Calculated properties

Crystal	Symmetry	Theory	Remark	Net magnetic moment [μB per formula unit]
LaRu4P12	Im-3	optB88-vdW	-	0.00
Li7Mn4IrO12	C2	rSCAN	another spin order may be lower	14.00
RbFeTi3O8	Cm	r2SCAN meta-GGA	-	0.00
Fe2Rh5Ge	Pbam	r2SCAN meta-GGA	-	9.98
Co2AlGe2	P-3m1	r2SCAN meta-GGA	-	0.00
RbSi3VO9	P-6c2	PBE+U	-	0.00
LiOCN	R3m	r²SCAN+rVV10	-	0.00
CsSnCl3	P21/c	DFT (PBE)	-	0.00
Li2CoSnS4	Fmm2	PBEsol+U	-	0.00
NaTlNiO2	P21/c	r2SCAN meta-GGA	-	0.00
AuOBr	P21/c	r²SCAN+D4	-	0.00
KScSnS4	P21/m	DFT (PBE)	-	0.00
Hf2Mn2Al3	P6/mmm	r²SCAN+SOC	not the ground state	6.33
Cu3NiO4	Fmmm	PBEsol+SOC	another spin order may be lower	0.61
B2SO6	P43212	PBE0	-	0.00
TaBe2B3	P3m1	DFT (PBEsol)	-	0.00
Zr6C2N	P42/mnm	r²SCAN+rVV10	-	0.00
rutile-type ZrO2	-	HSE06 hybrid DFT	-	0.00
NaLaTc2O6	Pmn21	HSE06 hybrid DFT	-	0.00
NaPt	P63/mmc	r2SCAN meta-GGA	-	0.00
ZrPdSn	F-43m	r²SCAN+rVV10	-	0.00
Mn3AuN	Pm-3m	r2SCAN meta-GGA	-	10.98
NiTaO4	I41md	HSE06 hybrid DFT	-	1.00
Heusler Rh2ZrSn	Fm-3m	r2SCAN meta-GGA	-	0.00
Cs3UI2Cl6	C2/m	r²SCAN+U	-	1.00
PaCI	R-3m	r²SCAN+rVV10	-	0.00
skutterudite TbRu4P12	-	r2SCAN meta-GGA	4f moments left out	0.00
CuSe2Cl	P21/c	r²SCAN+rVV10	-	0.00
CrNbN2	P-6m2	r2SCAN meta-GGA	not the ground state	1.60
YRhZn	Pnma	r²SCAN+rVV10	-	0.00
Y2Fe3CoB4	C222	DFT (PBEsol)	another spin order may be lower	0.71
BaMnP2O7	P21/c	r²SCAN+U	-	0.00